DFT results

crystal  space group  theory  result
C16H24N6O22  P-1  r2SCAN+rVV10  distance to the convex hull 148 meV atom⁻¹; cohesive energy per atom 4.75 eV atom⁻¹; ρ_calc 1.86 g/cm3
EuIr2Ge2  I4/mmm  r2SCAN meta-GGA  density of states at the Fermi level with spin-orbit coupling 0.59 per eV per atom